Simulation summary

## orthorhombic Ta6MnFeIr8 in Immm, orthorhombic
PET-OMat-S (machine-learned potential) results
volume of the unit cell (Z = 2): 493.6 Å³

## orthorhombic LaMn3AlN4 in Pmm2, orthorhombic
DFT-r2SCAN results
unit-cell volume (72 atoms): 833.8 Å³

## rhombohedral Ba10Ge2O11 in R-3m, rhombohedral
r²SCAN+rVV10 results
cell volume V (hexagonal axes, Z = 3): 1437 Å³
volume per atom: 20.82 Å³

## rhombohedral Al2B5N6P in R3m, rhombohedral
DFT-HSE06 results
unit-cell volume (hexagonal axes): 333.0 Å³
number of atoms in the cell: 42
volume per atom: 7.928 Å³

## orthorhombic KNaTaNbO6 in Pmmm, orthorhombic
MACE-MPA-0 (machine-learned potential) results
unit cell volume: 129.8 Å³
number of formula units Z: 1
volume per atom: 12.98 Å³

## WMoS4 in P-6m2
rev-vdW-DF2 results
unit cell volume: 108.6 Å³
number of formula units Z: 1

## In2BSb2As in Imm2
PET-MAD-S 1.6 (machine-learned potential) results
volume of the conventional unit cell (12 atoms): 314.5 Å³

## tetragonal AuSbN2 in I-42d, tetragonal
DFT-r2SCAN results
unit cell volume (Z = 4): 248.6 Å³

## tetragonal Rb2InH5 in P4/mmm, tetragonal
PET-OMAD-S (machine-learned potential) results
unit cell volume: 151.4 Å³
number of atoms in the cell: 8

## orthorhombic Ti2NbTc3 in Cmmm, orthorhombic
DFT-r2SCAN results
unit cell volume (12 atoms): 182.4 Å³

## rhombohedral BiSb3Te6 in R3m, rhombohedral
optB86b-vdW results
unit cell volume (hexagonal axes): 994.2 Å³
number of formula units Z: 3

## MgSnO3 in R3c
DFT-PBEsol results
unit cell volume (hexagonal axes, Z = 6): 335.8 Å³

## orthorhombic Au3In4 in Cmmm, orthorhombic
PET-OMAD-S (machine-learned potential) results
remark: doubtful: it relaxed to a cell whose proportions differ from the given one's by over 8%
cell volume: 312.4 Å³
number of formula units Z: 2

## cubic Sn4BN3 in Pm-3m, cubic
mBEEF results
cell volume (8 atoms): 110.8 Å³

## orthorhombic TiGeTe4 in P21212, orthorhombic
DFT-r2SCAN results
volume of the unit cell: 344.2 Å³
number of formula units Z: 2

## antiperovskite Ce3AlN in Pm-3m
DFT-r2SCAN results
cell volume V: 119.9 Å³
number of atoms in the cell: 5